First-principles data

Crystal	Symmetry	Method	Result
Hf3NiPd2Al3	P-62m	r2SCAN meta-GGA	E_above_hull 4 meV/atom; cohesive energy 5.48 eV per atom; electronic density of states at the Fermi level N(E_F) 0.25 per eV per atom; unenhanced Sommerfeld coefficient γ 5.22 mJ/(mol K²); ρ_calc 9.82 g/cm³; energy of formation including the spin-orbit interaction -0.735 eV per atom
BaCaPd4Sn2	P-6m2	r2SCAN meta-GGA	E_above_hull 34 meV/atom; cohesive energy 4.11 eV per atom; electronic density of states at the Fermi level N(E_F) 0.54 per eV per atom; unenhanced Sommerfeld coefficient γ 10.16 mJ/(mol K²); ρ_calc 7.40 g/cm³; energy of formation including the spin-orbit interaction -0.724 eV per atom
Ca₃Sb₂F	No. 62	r²SCAN+rVV10	E_above_hull 41 meV/atom; cohesive energy 4.11 eV per atom; electronic density of states at the Fermi level N(E_F) 0.15 per eV per atom; unenhanced Sommerfeld coefficient γ 2.16 mJ/(mol K²); ρ_calc 3.99 g/cm³; energy of formation including the spin-orbit interaction -1.926 eV per atom
CoIr₂Ga₃ intermetallic	No. 123	r2SCAN meta-GGA	E_above_hull 53 meV/atom; cohesive energy 4.95 eV per atom; electronic density of states at the Fermi level N(E_F) 0.23 per eV per atom; unenhanced Sommerfeld coefficient γ 3.30 mJ/(mol K²); ρ_calc 13.71 g/cm³; energy of formation including the spin-orbit interaction -0.346 eV per atom
ordered Hf₀.₅Zr₀.₅Ir	No. 63	r2SCAN meta-GGA	E_above_hull 0.0 meV/atom; cohesive energy 7.61 eV per atom; electronic density of states at the Fermi level N(E_F) 0.32 per eV per atom; unenhanced Sommerfeld coefficient γ 1.52 mJ/(mol K²); ρ_calc 15.05 g/cm³; energy of formation including the spin-orbit interaction -1.029 eV per atom
EuMnOTe₂	No. 12	r2SCAN meta-GGA	E_above_hull 11 meV/atom; cohesive energy 4.15 eV per atom; electronic density of states at the Fermi level N(E_F) 0.87 per eV per atom; unenhanced Sommerfeld coefficient γ 10.30 mJ/(mol K²); ρ_calc 7.07 g/cm³; energy of formation including the spin-orbit interaction -1.602 eV per atom
calcium platinum germanide (CaPtGe₃)	No. 107	r2SCAN meta-GGA	E_above_hull 38 meV/atom; cohesive energy 4.47 eV per atom; electronic density of states at the Fermi level N(E_F) 0.28 per eV per atom; unenhanced Sommerfeld coefficient γ 3.35 mJ/(mol K²); ρ_calc 7.60 g/cm³; energy of formation including the spin-orbit interaction -0.586 eV per atom
GaRh2O6	P42/mnm	r2SCAN meta-GGA	E_above_hull 54 meV/atom; cohesive energy 4.58 eV per atom; electronic density of states at the Fermi level N(E_F) 0.23 per eV per atom; unenhanced Sommerfeld coefficient γ 4.77 mJ/(mol K²); ρ_calc 6.69 g/cm³